1. trigonal Br6 Cs1 Li1 Zr1 (No. 163): r2SCAN+rVV10 splitting of the top two valence bands 0.00 eV
2. orthorhombic Ba1 Ca1 P2 Zn1 (No. 36): r2SCAN+rVV10 splitting of the top two valence bands 0.01 eV
3. CsCl-type cesium auride: r2SCAN splitting of the top two valence bands 1.85 eV
4. Y2S3 (C2/m): r2SCAN+rVV10 splitting of the top two valence bands 0.03 eV
5. 1T-hafnium diselenide: r2SCAN+rVV10 splitting of the top two valence bands 0.00 eV
6. MOF-76 (C9H3DyO6): r2SCAN+rVV10 splitting of the top two valence bands 0.00 eV
7. monoclinic Ac1 Ca1 N4 Tc1 (No. 11): r2SCAN splitting of the top two valence bands 0.26 eV
8. monoclinic As1 Cu1 P1 (No. 14): r2SCAN splitting of the top two valence bands 0.26 eV
9. orthorhombic C2H3ClCuN (No. 62): r2SCAN+rVV10 splitting of the top two valence bands 0.00 eV
10. K3PrDy2Te6 (C2/m): r2SCAN+rVV10 splitting of the top two valence bands 0.00 eV
11. orthorhombic Hf2 N4 Sr1 Zn1 (No. 63): r2SCAN splitting of the top two valence bands 0.01 eV
12. tetragonal F7 K3 Se1 (No. 127): r2SCAN splitting of the top two valence bands 0.00 eV
13. rhombohedral Ga2 Mg1 S2 Se2 (No. 166): r2SCAN+rVV10 splitting of the top two valence bands 0.00 eV
14. braggite PdPt3S4: r2SCAN splitting of the top two valence bands 0.00 eV
15. monoclinic O8 P2 Sn1 Ti1 (No. 11): r2SCAN splitting of the top two valence bands 0.00 eV
16. monoclinic Ac2 Cs3 S6 Y1 (No. 12): r2SCAN+rVV10 splitting of the top two valence bands 0.00 eV
17. SbSBr (Pnma): r2SCAN+rVV10 splitting of the top two valence bands 0.19 eV
18. 1T-platinum(IV) sulfide: r2SCAN+rVV10 splitting of the top two valence bands 0.92 eV
19. monoclinic K3 O8 P2 Sm1 (No. 11): r2SCAN splitting of the top two valence bands 0.00 eV
20. monoclinic F5 Sr1 Y1 (No. 15): r2SCAN splitting of the top two valence bands 0.16 eV
21. LiTlPb2Cl6 (R3): r2SCAN+rVV10 splitting of the top two valence bands 0.37 eV
22. rhombohedral Au1 Ca2 N1 (No. 160): r2SCAN splitting of the top two valence bands 0.00 eV
23. cubic H8 I6 N2 Pt1 (No. 225): r2SCAN+rVV10 splitting of the top two valence bands 0.00 eV
24. trigonal Al1 Cu2 O4 Sc1 (No. 164): r2SCAN splitting of the top two valence bands 0.00 eV
25. monoclinic Al1 P2 Rb1 S7 (No. 5): r2SCAN+rVV10 splitting of the top two valence bands 0.12 eV
26. monoclinic Ca2 O8 Sn2 Ti1 (No. 12): r2SCAN splitting of the top two valence bands 0.00 eV
27. rhombohedral As2 Cu1 K5 (No. 166): r2SCAN+rVV10 splitting of the top two valence bands 0.00 eV
28. trigonal Cl9 Cs3 Pb2 Sn1 (No. 164): r2SCAN+rVV10 splitting of the top two valence bands 2.66 eV
29. rhombohedral Br1 N1 Ra2 (No. 166): r2SCAN+rVV10 splitting of the top two valence bands 0.29 eV
30. monoclinic Ac1 F1 O4 S1 (No. 12): r2SCAN splitting of the top two valence bands 0.14 eV
31. ZnPdBr6 (C2/m): r2SCAN+rVV10 splitting of the top two valence bands 0.10 eV
32. orthorhombic B3 Be4 Cs1 O9 (No. 62): r2SCAN splitting of the top two valence bands 0.00 eV